Calculated properties

We ran r2SCAN+U on lithium cobalt arsenate (LiCoAsO4) (space group Pnma) and found that its isochoric heat capacity C_V at T = 50 K is 16.8 J/(mol K), its isochoric heat capacity C_V at T = 100 K is 53.9 J/(mol K), its isochoric heat capacity C_V at T = 200 K is 103.6 J/(mol K), its isochoric heat capacity C_V at T = 298 K is 130.2 J/(mol K), its isochoric heat capacity C_V at T = 600 K is 159.6 J/(mol K) and its isochoric heat capacity C_V at T = 1000 K is 168.7 J/(mol K). When Sc3PbC (space group Pm-3m) is calculated with r²SCAN, the isochoric heat capacity C_V at T = 50 K is 26.0 J/(mol K), the isochoric heat capacity C_V at T = 100 K is 60.5 J/(mol K), the isochoric heat capacity C_V at T = 200 K is 95.0 J/(mol K), the isochoric heat capacity C_V at T = 298 K is 108.5 J/(mol K), the isochoric heat capacity C_V at T = 600 K is 120.0 J/(mol K) and the isochoric heat capacity C_V at T = 1000 K is 123.0 J/(mol K). We ran r²SCAN on AgPS4Zn (space group Pna2_1) and found that its isochoric heat capacity C_V at T = 50 K is 46.2 J/(mol K), its isochoric heat capacity C_V at T = 100 K is 88.9 J/(mol K), its isochoric heat capacity C_V at T = 200 K is 133.7 J/(mol K), its isochoric heat capacity C_V at T = 298 K is 152.6 J/(mol K), its isochoric heat capacity C_V at T = 600 K is 168.0 J/(mol K) and its isochoric heat capacity C_V at T = 1000 K is 172.2 J/(mol K). We ran r²SCAN on calcium ferrite-type CaAl2O4 (space group Pnma) and found that its isochoric heat capacity C_V at T = 50 K is 3.5 J/(mol K), its isochoric heat capacity C_V at T = 100 K is 25.9 J/(mol K), its isochoric heat capacity C_V at T = 200 K is 84.7 J/(mol K), its isochoric heat capacity C_V at T = 298 K is 120.4 J/(mol K), its isochoric heat capacity C_V at T = 600 K is 157.5 J/(mol K) and its isochoric heat capacity C_V at T = 1000 K is 168.0 J/(mol K). When CaAl2O4 (P21/c) is measured, the heat capacity is 120.8 J/(mol K) (298.15 K). We ran r²SCAN on Cs2Li14O14Pb3 (space group Immm) and found that its isochoric heat capacity C_V at T = 50 K is 89 J/(mol K), its isochoric heat capacity C_V at T = 100 K is 228 J/(mol K), its isochoric heat capacity C_V at T = 200 K is 488 J/(mol K), its isochoric heat capacity C_V at T = 298 K is 630 J/(mol K), its isochoric heat capacity C_V at T = 600 K is 766 J/(mol K) and its isochoric heat capacity C_V at T = 1000 K is 802 J/(mol K). We ran r2SCAN+rVV10 on 4H-NbSe2 (space group P-6m2) and found that its isochoric heat capacity C_V at T = 50 K is 18.3 J/(mol K), its isochoric heat capacity C_V at T = 100 K is 45.0 J/(mol K), its isochoric heat capacity C_V at T = 200 K is 64.8 J/(mol K), its isochoric heat capacity C_V at T = 298 K is 69.9 J/(mol K), its isochoric heat capacity C_V at T = 600 K is 73.5 J/(mol K) and its isochoric heat capacity C_V at T = 1000 K is 74.4 J/(mol K). Experiment gives NbSe2 (P63/mmc) a heat capacity of 73.52 J/(mol K) (298.15 K). We ran r²SCAN on Ag6O8SeSi (space group I4_1/amd) and found that its isochoric heat capacity C_V at T = 50 K is 112 J/(mol K), its isochoric heat capacity C_V at T = 100 K is 194 J/(mol K), its isochoric heat capacity C_V at T = 200 K is 275 J/(mol K), its isochoric heat capacity C_V at T = 298 K is 318 J/(mol K), its isochoric heat capacity C_V at T = 600 K is 371 J/(mol K) and its isochoric heat capacity C_V at T = 1000 K is 389 J/(mol K). When AgBaF6Pd (space group P1) is calculated with r²SCAN, the isochoric heat capacity C_V at T = 50 K is 63.9 J/(mol K), the isochoric heat capacity C_V at T = 100 K is 121.5 J/(mol K), the isochoric heat capacity C_V at T = 200 K is 179.1 J/(mol K), the isochoric heat capacity C_V at T = 298 K is 199.8 J/(mol K), the isochoric heat capacity C_V at T = 600 K is 217.8 J/(mol K) and the isochoric heat capacity C_V at T = 1000 K is 222.3 J/(mol K).